| crystal | symmetry | theory | remark | result |
|---|---|---|---|---|
| Ca2MgBi2 | Cmc21 | r2SCAN+rVV10 and r2SCAN | - | strongest IR peak position 142 1/cm; integrated intensity of the strongest infrared absorption band 380 km/mol; sum of IR intensities 1372 km/mol; maximum polar-mode LO frequency ω<sub>LO</sub> 263 1/cm |
| SmPd3Al9 | R32 | r2SCAN | 4f levels left out | calculated electronic band gap 0.0 eV |